DFT (PBE) run on Na4SbVAs4 (space group I222) finished: unit cell volume (Z = 2) = 553.6 Å³
MACE-MPA-0 (machine-learned potential) run on CsKSnCl6 (space group P42/mmc) finished: cell volume V = 578.3 Å³, number of atoms in the cell = 18